{"compound": "scandium iridium oxide ScIrO4", "space_group": "P2_1/c", "system": "(010) face, t_film = 7.6 Å", "method": "r2SCAN+rVV10", "surface formation energy [J/m²]": 1.90}
{"compound": "LiSrMgSiN3", "space_group": "C2/m", "system": "(131) face", "method": "r2SCAN meta-GGA", "surface formation energy [J/m²]": 1.29}
{"compound": "magnesium indium tin nitride MgIn2SnN4", "space_group": "I-42m", "system": "(102) face", "method": "r2SCAN meta-GGA", "surface formation energy [J/m²]": 1.70}
{"compound": "Sc2SnTe4", "space_group": "C2/m", "system": "(001) surface", "method": "r2SCAN+rVV10", "surface formation energy [J/m²]": 0.39}
{"compound": "BiMg2O2(PO4)", "space_group": "Cmcm", "system": "(201) face", "method": "r2SCAN meta-GGA", "surface formation energy [J/m²]": 1.01}
{"compound": "ScNiAl", "space_group": "P-62m", "system": "(10-10) surface, 5.9 Å film", "method": "r2SCAN meta-GGA", "surface formation energy [J/m²]": 1.90}
{"compound": "CsCl-type TlI", "space_group": "Pm-3m", "system": "(110) surface", "method": "r2SCAN+rVV10", "surface formation energy [J/m²]": 0.25}
{"compound": "Sr2MgH6", "space_group": "P-3m1", "system": "(11-21) surface", "method": "r2SCAN meta-GGA", "surface formation energy [J/m²]": 0.57}
{"compound": "Mg5In2", "space_group": "Ibam", "system": "(010) surface, ending in half a plane of Mg over Mg and In", "method": "r2SCAN meta-GGA", "surface formation energy [J/m²]": 0.71}
{"compound": "Bi2(SeO3)2(SeO4)", "space_group": "C2/c", "system": "(110) surface, ending in half a plane of O over O and Se", "method": "r2SCAN meta-GGA", "surface formation energy [J/m²]": 0.31}
{"compound": "BaIn2Ge6As2", "space_group": "P-3m1", "system": "(10-12) face", "method": "r2SCAN meta-GGA", "surface formation energy [J/m²]": 0.72}
{"compound": "Cd2OSe", "space_group": "I-42d", "system": "(103) face", "method": "r2SCAN meta-GGA", "surface formation energy [J/m²]": 0.59}
{"compound": "rocksalt barium selenide", "system": "(210) face, terminated by a half layer of BaSe, with BaSe beneath", "method": "r2SCAN+rVV10", "surface formation energy [J/m²]": 0.66}
{"compound": "γ-copper iodide", "system": "(211) face", "method": "r2SCAN+rVV10", "surface formation energy [J/m²]": 0.30}
{"compound": "copper niobium oxide Cu6NbO8", "space_group": "I422", "system": "(100) face", "method": "r2SCAN meta-GGA", "surface formation energy [J/m²]": 0.50}
{"compound": "SrCdGe", "space_group": "Pnma", "system": "(100) surface, ending in Sr over Cd", "method": "r2SCAN meta-GGA", "surface formation energy [J/m²]": 0.74}